Simulation summary

[r2SCAN meta-GGA] HfMn4Ni15 (P4/mmm, no. 123): DOS(E_F) (with SOC) = 0.43 per eV per atom, SOC-corrected cohesive energy = 4.61 eV per atom
[r2SCAN meta-GGA] Fe2CoNiPd4P4 (I-42m, no. 121), +2.25% [100]/[001] shear strain: wavenumber of the lowest-lying optical phonon at the Brillouin zone centre (negative if imaginary) = 59.55 1/cm
[HISS] CaMnNiP2 (I-4m2), neutral P vacancy, 25-atom cell: density of electronic states g(E) within roughly 0.4 eV on either side of the Fermi level = 0.243 states/eV per atom, spin polarisation near the Fermi level = 3.54 %, net magnetic moment of the simulation cell (spin only) = 20.32 μ_B, maximum spin magnetic moment on a single atom = 4.038 μ_B
[LAK] In4NPAs2 (Pmm2), neutral P-on-In antisite (next to 2 N), 32-atom cell, from the pure elements (remark: doubtful: it includes the strain energy of another functional's geometry): formation enthalpy = 1.34 eV
[r2SCAN meta-GGA] CaYO(BO3) (Pnma), at 600 K: phonon frequency below which 50% of the heat is carried for a grain size of 100 nm = 91 1/cm, phonon frequency below which 90% of the heat is carried for a grain size of 100 nm = 296 1/cm
[HSE06+BSE] SrGeN2O8 (C2/m, no. 12): E_b (lowest direct exciton) = 0.974 eV, refractive index at λ = 589 nm from the Bethe–Salpeter equation = 1.901
[r²SCAN+rVV10] FeN2F2 (C2/m, no. 12): linear pressure coefficient of E_g = -5.2 meV/GPa, calculated dE_g/d ln V = 0.08 eV, calculated logarithmic volume derivative of the minimum direct bandgap = 0.04 eV, relative change in magnetic moment per unit volumetric strain, (dM/M)/(dV/V) = 0.00, bulk modulus = 16.3 GPa
[rVV10] Lu2H2ClI3 (P3m1): wavenumber of the lowest-lying optical phonon at the Brillouin zone centre (negative if imaginary) = 15.57 1/cm
[DFT (PBEsol)] Be2Si2PSb3 (C2, no. 5): wavenumber of the lowest-lying optical phonon at the Brillouin zone centre (negative if imaginary) = 86.05 1/cm
[HSE06 hybrid DFT] Y3ZnGa2 (P-3m1), neutral Y-on-Zn antisite, 36-atom cell, from the pure elements (remark: doubtful: it includes the strain energy of another functional's geometry): formation enthalpy = 1.82 eV
[HSE06 hybrid DFT] YScSe3 (Cmcm, no. 63): calculated band gap = 0.90 eV
[BEEF-vdW] WMoPtAl (F-43m): wavenumber of the lowest-lying optical phonon at the Brillouin zone centre (negative if imaginary) = 125.5 1/cm
[r2SCAN meta-GGA] ordered Y5Ge1.5Si1.5 (P-62m, no. 189): cell volume per atom = 25.0 A^3/atom
[r2SCAN meta-GGA] TiNb5C4 (C2/m, no. 12): density ρ = 7.24 g/cm^3, decomposition energy ΔE_d (compound minus competing phases) = 46 meV per atom, cohesive energy E_c = 7.39 eV per atom, DOS at E_F = 0.38 per eV per atom
[HISS] Ni3Ge2(0001) surface (R-3m, no. 166), thickness t = 6.1 Å (remark: doubtful: it includes the strain energy of another functional's geometry): surface energy per unit area = 1.56 J/m²
[MACE-MPA-0 (machine-learned potential)] SrH4O2BrCl (Cm, no. 8) (remark: doubtful: it relaxed to a cell whose proportions differ from the given one's by over 8%): wavenumber of the lowest-lying optical phonon at the Brillouin zone centre (negative if imaginary) = 34.86 1/cm
[r²SCAN+rVV10] Li2Te2O5 (P21/c, no. 14): compression modulus = 34 GPa
[r²SCAN+rVV10] SnS (P63mc): Sn–S nearest-neighbor distance = 2.63 Å
[r²SCAN+U] Ba5Mn3O12F (P63/m): avg. Bader vol. (Ba) = 24.5 Å^3, avg. Bader vol. (Mn) = 7.8 Å^3, avg. Bader vol. (O) = 16.7 Å^3, avg. Bader vol. (F) = 19.4 Å^3
[r2SCAN meta-GGA] CrTiVSe4 (Cm, no. 8): rms displacement u_rms of V along [100] at T = 298 K = 0.082 Å, r.m.s. amplitude of vibration of vanadium parallel to the b axis at 298 K = 0.078 Å, square root of the c-axis mean-square displacement (MSD) of V at 298 K = 0.081 Å, rms displacement u_rms of Se along [100] at T = 298 K = 0.080 Å, r.m.s. amplitude of vibration of selenium parallel to the b axis at 298 K = 0.078 Å, square root of the c-axis mean-square displacement (MSD) of Se at 298 K = 0.078 Å
[r2SCAN meta-GGA] La5Si3O13(11-20) surface (P63/m, no. 176): surface energy per unit area = 0.75 J/m²
[r²SCAN shifted to the HSE06 gap + spin-orbit coupling] LuSb2O4I (P4/mmm, no. 123): calculated absorption onset energy minus bandgap = 0.53 eV, direct absorption edge (α = 10 μm⁻¹) = 2.60 eV, α_direct at λ = 589 nm = 2.1 per μm, maximum theoretical PV efficiency for a 0.5-micrometer-thick absorber (direct absorption only) = 16.8 %
[r²SCAN + spin-orbit coupling] K2B2S7 (C2/c, no. 15), electrons as charge carriers: thermoelectric power (TEP) at 300 K with doping of 1e+18 per cubic centimetre = -636 μV K⁻¹, thermoelectric power (TEP) at 300 K with doping of 1e+19 per cubic centimetre = -438 μV K⁻¹, thermoelectric power (TEP) at 300 K with doping of 1e+20 per cubic centimetre = -244 μV K⁻¹, thermoelectric power (TEP) at 300 K with doping of 1e+21 per cubic centimetre = -67 μV K⁻¹
[r²SCAN+U] MnTaNbO6 (P21212, no. 18): average partial charge on manganese by Bader partitioning = 1.63 e, average partial charge on tantalum by Bader partitioning = 2.99 e, average partial charge on niobium by Bader partitioning = 2.84 e, average partial charge on oxygen by Bader partitioning = -1.24 e
[r2SCAN meta-GGA] Ra3HfSn2O9 (P-3m1, no. 164), 119Sn Mössbauer spectroscopy: Sn Mössbauer isomer shift with respect to CaSnO3 or SnO2 = 0.12 mm/s, quadrupole splitting (QS) at the Sn site = -0.01 mm/s, V_zz(Sn) = 0.112 ×10²¹ V/m², (V_xx − V_yy)/V_zz at the Sn site = 0.00
[r²SCAN+rVV10] amorphous antimony-selenium (54 at.% Sb and 46 at.% Se) (remark: a learned potential made the glass; this method failed its lab check; its conductivities tend to be low): k_AF (T = 300 K) = 0.191 W/mK, coefficient of thermal diffusivity at 300 K = 0.145 mm²/s
[r2SCAN meta-GGA] Ra3In4O9 (R-3m, no. 166): calculated E_g^dir = 1.99 eV, calculated band-gap energy (incl. SOC) = 1.96 eV
[r²SCAN+rVV10] C6H4O2NBr (P-1, no. 2): C 2p orbital occupancy per atom = 2.8, centroid of the occupied C 2p PDOS (E_VBM = 0) = -4.55 eV, H 1s orbital occupancy per atom = 0.7, centroid of the occupied H 1s PDOS (E_VBM = 0) = -5.58 eV, O 2p orbital occupancy per atom = 4.4, centroid of the occupied O 2p PDOS (E_VBM = 0) = -3.26 eV
[r²SCAN+rVV10] YAg2(110) surface (I4/mmm, no. 139): work function = 3.74 eV
[r2SCAN meta-GGA] Mg5Rh6As (Immm): shear modulus = 78.2 GPa, Young modulus = 198 GPa, Poisson's ratio = 0.26, density ρ = 7.79 g/cm^3, bulk modulus = 140 GPa, elastic anisotropy (universal index) = 0.04
[r2SCAN meta-GGA] Sr5Si3 (I4/mcm), (103) surface: surface energy per unit area = 0.75 J/m²
[r2SCAN meta-GGA] Cu2HgSnTeS3 (Cm): occupied S 3p band centre relative to E_F = -4.06 eV